DFT results

## VCu<sub>3</sub>Se<sub>2</sub>Te<sub>2</sub> (Cmm2), atomic ordering with P1 symmetry
hybrid DFT (HSE06) results
ΔE relative to the Cmm2 configuration: -0.060 meV per atom

## Zr<sub>3</sub>Al<sub>3</sub>C<sub>5</sub>(0001)/fcc cobalt(111) junction
r2SCAN+rVV10 results
work of separation (WoS): 3.52 J/m^2
minimum distance across the interface d<sub>min</sub>: 2.40 Å
CPD: -1.96 eV